Simulation summary

r²SCAN+rVV10 gives triclinic C9H14O3 (#2) a distance to the convex hull of 151 meV per atom, a cohesion energy of 4.57 eV per atom and a density of 1.35 g/cm³.

r²SCAN+rVV10 predicts that monoclinic Cs2LaNdSe4 (#10) (remark: 4f levels left out) has a distance to the convex hull of 2 meV per atom and a density of 5.14 g/cm³.